Calculated properties

crystal, symmetry, functional, result
CaAg6Ge2, P-3m1, r²SCAN+rVV10, unit cell volume (Z = 1) 169.2 Å³
InGa2Te2Se, Cm, PET-MAD-S 1.6+D3(BJ) (machine-learned potential), unit cell volume 726.0 Å³; number of atoms in the cell 24
Ga2BAl3N6, P31m, PBEsol, unit cell volume 118.3 Å³; number of formula units Z 1
Al2HfO5, Pbam, r²SCAN, unit cell volume 306.6 Å³; number of formula units Z 4; volume per atom 9.580 Å³
YNi2B2C, I4/mmm, LDA, unit cell volume (Z = 2) 122.7 Å³
AgTlO2, C2/m, MACE-MPA-0 (machine-learned potential), unit cell volume 137.3 Å³; number of formula units Z 2; volume per atom 17.17 Å³
C9H13N3OSSn, P21, r²SCAN+rVV10, unit cell volume (56 atoms) 616.0 Å³
K2OsI6, P21/c, r²SCAN+rVV10, unit cell volume (Z = 2) 670.5 Å³; volume per atom 37.25 Å³
RuPd3SiGe3, Pm, optPBE-vdW, unit cell volume (Z = 1) 127.9 Å³
MoWFe4Pt6, I4/mmm, EAM (force field), unit cell volume 334.5 Å³; number of formula units Z 2
CuIrRu8Ni6, C2/m, PET-OMat-S (machine-learned potential), unit cell volume 408.9 Å³; number of formula units Z 2
Y3Sn2Si, Cmcm, r²SCAN, unit cell volume 613.7 Å³; number of formula units Z 4
ordered Mg0.75Zn0.25Se, P-43m, AM05, unit cell volume 203.6 Å³; number of atoms in the cell 8
platinum (Pt), -, PBE, unit cell volume (4 atoms) 62.73 Å³
SrBe3O4, P-62c, r²SCANh, unit cell volume (Z = 2) 161.4 Å³
ordered Zr0.25Hf0.75N, C2/m, PBE, unit cell volume 186.7 Å³; number of atoms in the cell 16
AgYW2O8, P-1, r²SCAN, unit cell volume 154.3 Å³; number of formula units Z 1
CaGeC, P4/nmm, LDA, unit cell volume 100.3 Å³; number of atoms in the cell 6
Li2CuAgO4, Pmm2, SevenNet-l3i5 (machine-learned potential), unit cell volume 94.50 Å³; number of formula units Z 1
PbZn3S4, P3m1, MACE-MPA-0 (machine-learned potential), unit cell volume (8 atoms) 186.0 Å³; volume per atom 23.25 Å³
Ag2B4O7, I41cd, HSE06, unit cell volume 1127 Å³; number of atoms in the cell 104
BaHfV2O8, P-3m1, r²SCAN, unit cell volume (Z = 1) 199.1 Å³
GaAlSb2, R3m, LDA, unit cell volume (hexagonal axes) 336.0 Å³; number of formula units Z 3
B2 RuNb, -, LDA, unit cell volume 30.22 Å³; number of atoms in the cell 2; volume per atom 15.11 Å³